Computed values

When Sr2Ca3Pt2 [C2/m, no. 12] is calculated with r2SCAN, the energy above the convex hull is 37 meV per atom, the crystal binding energy relative to isolated atoms is 3.69 eV atom⁻¹, the DOS(E_F) is 0.37 per eV per atom, the Sommerfeld parameter γ from the bare DOS at E_F is 6.16 mJ/(mol K²), the volumetric mass density is 5.19 g cm⁻³ and the spin-orbit-corrected formation energy per atom is -0.632 eV atom⁻¹.

We ran r2SCAN on ordered SrGe0.75Si0.25 [Pmm2, no. 25] and found that its energy above the convex hull is 4 meV per atom, its crystal binding energy relative to isolated atoms is 3.61 eV atom⁻¹, its DOS(E_F) is 0.26 per eV per atom, its Sommerfeld parameter γ from the bare DOS at E_F is 1.24 mJ/(mol K²) and its volumetric mass density is 4.34 g cm⁻³.

When Na2PtSe2 [Cmc21, no. 36] is calculated with r²SCAN+rVV10, harmonic, at constant volume, the harmonic heat capacity C_V at 298 K (r2SCAN) is 119.0 J/(mol K).

When Ba3CoRu2O9 [Cmcm] is calculated with r²SCAN+U, the vibrational contribution to the entropy at 50 K is 30 J/(mol K), the vibrational contribution to the entropy at 100 K is 104 J/(mol K), the vibrational contribution to the entropy at 200 K is 244 J/(mol K), the vibrational contribution to the entropy at 298 K is 357 J/(mol K), the vibrational contribution to the entropy at 600 K is 590 J/(mol K) and the vibrational contribution to the entropy at 1000 K is 774 J/(mol K).

We ran r²SCAN+rVV10 on GaAlSbAs [R3m, no. 160] and found that its vibrational contribution to the entropy at 50 K is 18.4 J/(mol K), its vibrational contribution to the entropy at 100 K is 48.0 J/(mol K), its vibrational contribution to the entropy at 200 K is 97.6 J/(mol K), its vibrational contribution to the entropy at 298 K is 132.8 J/(mol K), its vibrational contribution to the entropy at 600 K is 199.2 J/(mol K) and its vibrational contribution to the entropy at 1000 K is 249.6 J/(mol K).

We ran PBEsol+DMFT on a (110)-oriented surface of CrMn2Al [P4/mmm, no. 123] (8.0 Å film) and found that its Sommerfeld coefficient γ is 31.972 mJ/(mol K²).

We ran r2SCAN on scheelite lithium lutetium fluoride (LiLuF4) and found that its vibrational contribution to the entropy at 50 K is 9.0 J/(mol K), its vibrational contribution to the entropy at 100 K is 33.0 J/(mol K), its vibrational contribution to the entropy at 200 K is 87.6 J/(mol K), its vibrational contribution to the entropy at 298 K is 133.2 J/(mol K), its vibrational contribution to the entropy at 600 K is 228.0 J/(mol K) and its vibrational contribution to the entropy at 1000 K is 301.8 J/(mol K).

We ran r2SCAN on Ba3PdIn3Sn2 [P-62m, no. 189] and found that its energy above the convex hull is 103 meV per atom, its crystal binding energy relative to isolated atoms is 3.29 eV atom⁻¹, its DOS(E_F) is 0.57 per eV per atom, its Sommerfeld parameter γ from the bare DOS at E_F is 12.06 mJ/(mol K²), its volumetric mass density is 6.49 g cm⁻³ and its spin-orbit-corrected formation energy per atom is -0.631 eV atom⁻¹.

We ran r²SCAN, harmonic, at constant volume on pyrochlore yttrium pyrogermanate (Y2Ge2O7) and found that its harmonic heat capacity C_V at 298 K (r2SCAN) is 202 J/(mol K).

When half-Heusler MnNiAs is calculated with r2SCAN, the energy above the convex hull is 0.0 meV per atom, the crystal binding energy relative to isolated atoms is 4.00 eV atom⁻¹, the DOS(E_F) is 0.29 per eV per atom, the Sommerfeld parameter γ from the bare DOS at E_F is 2.04 mJ/(mol K²) and the volumetric mass density is 7.10 g cm⁻³.

When MoPt2 [Cmcm] is calculated with r2SCAN, the energy above the convex hull is 16 meV per atom, the crystal binding energy relative to isolated atoms is 6.04 eV atom⁻¹, the DOS(E_F) is 0.46 per eV per atom, the Sommerfeld parameter γ from the bare DOS at E_F is 3.24 mJ/(mol K²), the volumetric mass density is 17.74 g cm⁻³ and the spin-orbit-corrected formation energy per atom is -0.356 eV atom⁻¹.

We ran r2SCAN on Zr3Cu4Al2 [C2/m, no. 12] and found that its energy above the convex hull is 79 meV per atom, its crystal binding energy relative to isolated atoms is 4.72 eV atom⁻¹, its DOS(E_F) is 0.70 per eV per atom, its Sommerfeld parameter γ from the bare DOS at E_F is 14.85 mJ/(mol K²) and its volumetric mass density is 6.53 g cm⁻³.